Simulation summary

Within HSE06, rhombohedral Al6 Li1 O18 Sr6 Ta1 (#148) (carriers: electrons) is found to have an electron mass in HSE06, in the lightest direction of 0.46 mₑ, an electron mass in HSE06, in the heaviest direction of 0.53 mₑ, a density-of-states mass of the electrons in HSE06 of 0.46 mₑ, an assured density-of-states mass of the electrons in HSE06 of 0.46 mₑ, a complexity factor of the electrons in HSE06 of 0.9 and an assured complexity factor of the electrons in HSE06 of 0.9.